Computed values

At the ensemble Monte Carlo (on r²SCAN's valleys corrected by HSE06, with an input set by hand) level, Ag3As2K3 (R-3m, rhombohedral) (bands: hse06, direction: fastest, kelvin: 300, field: 100, length: 50, screening: 0) (remark: with an input chosen by hand) shows a Monte Carlo electron mobility along the field of 3600 cm²/(V s).